r²SCAN+rVV10 predicts that amorphous Se0.37Si0.3Ge0.28Te0.05 (remark: a learned potential made the glass) has a density of 4.079 g/cm3, an E of 41.051 GPa, an average coordination number of 3.140, a mean bond length ⟨d⟩ of 2.408 Å and an energy of formation ΔEf of -0.101 eV atom⁻¹.
DFT (r2SCAN) gives amorphous Fe0.74B0.26 (remark: a learned potential made the glass) a density of 7.238 g/cm3, an average coordination number of 12.05, a mean bond length ⟨d⟩ of 2.437 Å and an energy of formation ΔEf of -0.011 eV atom⁻¹.
DFT (r2SCAN) predicts that GeO2 [I4_1/amd] has a density of 5.60 g/cm3, an energy above the convex hull of competing phases of 83 meV atom⁻¹ and a cohesive energy (E_coh) of 4.92 eV atom⁻¹. When GeO2 (phase not stated) is measured, the density is 4.25 g/cm³ and the cohesive energy is 5.01 eV per atom (heats of formation).
r²SCAN+rVV10 gives amorphous Hf0.52Zr0.37Al0.11O1.94 (remark: a learned potential made the glass) a density of 7.499 g/cm3, an E of 137.650 GPa, a mean cation coordination number of 6.292, a mean bond length ⟨d⟩ of 2.093 Å and an energy of formation ΔEf of -3.646 eV atom⁻¹.
r²SCAN+rVV10 gives amorphous Sn0.7Ga0.25Ge0.05O1.88 (remark: a learned potential made the glass) a density of 6.203 g/cm3, an E of 133.370 GPa, a mean cation coordination number of 5.604, a mean bond length ⟨d⟩ of 2.025 Å and an energy of formation ΔEf of -1.792 eV atom⁻¹.
r²SCAN+rVV10 gives amorphous Si0.77Sr0.14Mg0.09O1.77 (remark: a learned potential made the glass) a density of 2.67 g/cm3.
DFT (r2SCAN) predicts that TlCuO2 [R-3m] has a density of 8.15 g/cm3, an energy above the convex hull of competing phases of 106 meV atom⁻¹, a cohesive energy (E_coh) of 3.57 eV atom⁻¹ and a total density of states (TDOS) at EF of 0.26 per eV per atom.
DFT (r2SCAN) predicts that HfPd [Cmcm] has a density of 12.80 g/cm3, an energy above the convex hull of competing phases of -8 meV atom⁻¹, a cohesive energy (E_coh) of 5.92 eV atom⁻¹ and a total density of states (TDOS) at EF of 0.57 per eV per atom.
DFT (r2SCAN) predicts that Sr2AgIn3Sn4 [P-4m2] has a density of 6.21 g/cm3.
DFT (r2SCAN) gives Cu6SbAsSe8 [Amm2] a density of 5.625 g/cm3, an average nearest-neighbor distance of 2.398 Å, an a-axis lattice constant of 7.978 Å, a lattice constant b of 7.983 Å, a c-axis lattice parameter of 11.21 Å and a mean nearest-neighbour (NN) distance of arsenic for a coordination number of 4 of 2.587 Å.
r²SCAN+U predicts that Y2Cu2O5 [Pnma] has a density of 5.16 g/cm3 and an energy above the convex hull of competing phases of 49 meV atom⁻¹.
r²SCAN+rVV10 gives Al2B2N3P [R3m] a density of 3.090 g/cm3, an average nearest-neighbor distance of 1.733 Å, an a-axis lattice constant of 2.734 Å, a c-axis lattice parameter of 37.00 Å and an average first-shell bond length around the Al site of 1.803 Å.
DFT (r2SCAN) gives CdSiAsP [Cc] a density of 4.55 g/cm3, an energy above the convex hull of competing phases of 3 meV atom⁻¹ and a cohesive energy (E_coh) of 3.24 eV atom⁻¹.
DFT (r2SCAN) predicts that Hf2Si [I4/mcm] has a density of 11.50 g/cm3, an energy above the convex hull of competing phases of -75 meV atom⁻¹, a cohesive energy (E_coh) of 6.59 eV atom⁻¹ and a total density of states (TDOS) at EF of 0.38 per eV per atom. As measured, Hf2Si (I4/mcm) has a density of 11.7 g/cm³ (C16, X-ray density).
DFT (r2SCAN) predicts that Ni3PtSi4 [P2_1/m] has a density of 7.89 g/cm3, an energy above the convex hull of competing phases of 6 meV atom⁻¹, a cohesive energy (E_coh) of 5.32 eV atom⁻¹ and a total density of states (TDOS) at EF of 0.27 per eV per atom.
DFT (r2SCAN) gives SrZnAsF [P4/nmm] a density of 5.35 g/cm3, an energy above the convex hull of competing phases of -18 meV atom⁻¹ and a cohesive energy (E_coh) of 3.87 eV atom⁻¹.
r²SCAN+rVV10 predicts that AgMgGaTe3 [Cm] has a density of 5.16 g/cm3, an energy above the convex hull of competing phases of 30 meV atom⁻¹ and a cohesive energy (E_coh) of 3.08 eV atom⁻¹.
DFT (r2SCAN) predicts that Nb9PS8 [P-6m2] has a density of 6.62 g/cm3, an energy above the convex hull of competing phases of 87 meV atom⁻¹, a cohesive energy (E_coh) of 5.81 eV atom⁻¹ and a total density of states (TDOS) at EF of 0.60 per eV per atom.
DFT (r2SCAN) gives NiCuAl2 [Fm-3m] a density of 5.99 g/cm3, an energy above the convex hull of competing phases of 24 meV atom⁻¹, a cohesive energy (E_coh) of 4.40 eV atom⁻¹ and a total density of states (TDOS) at EF of 0.22 per eV per atom.
r²SCAN+U predicts that Lu2NiO4 [P-1] has a density of 8.87 g/cm3.
DFT-PBEsol predicts that WMnFeGa [F-43m] has a density of 12.38 g/cm3, an average nearest-neighbor distance of 2.513 Å, an a-axis lattice constant of 5.804 Å and an average of the 8 shortest interatomic distances from the Ga site of 2.513 Å.
DFT-PBEsol predicts that Ti7Pd9Sb9 [C2] has a density of 7.72 g/cm3 and a total density of states (TDOS) at EF of 0.46 per eV per atom.
DFT (r2SCAN) predicts that RuNb7Si8O32 [I-42m] has a density of 4.82 g/cm3, an energy above the convex hull of competing phases of 179 meV atom⁻¹, a cohesive energy (E_coh) of 6.44 eV atom⁻¹ and a total density of states (TDOS) at EF of 0.17 per eV per atom.
DFT (r2SCAN) predicts that Ca3Se4 [P-3m1] has a density of 3.72 g/cm3 and a cohesive energy (E_coh) of 4.22 eV atom⁻¹.